Calculated properties

crystal	space group	functional	result
ScTi3	Cmcm, orthorhombic	DFT-r2SCAN	elastic modulus c44 45.3 GPa; elastic modulus c55 52.4 GPa; elastic modulus c66 53.5 GPa
Ca2Mn2O7	P-1, triclinic	r2SCAN+U	elastic modulus c11 189 GPa; elastic modulus c12 55.4 GPa; elastic modulus c13 56.1 GPa; elastic modulus c22 167 GPa; elastic modulus c23 39.5 GPa; elastic modulus c33 131 GPa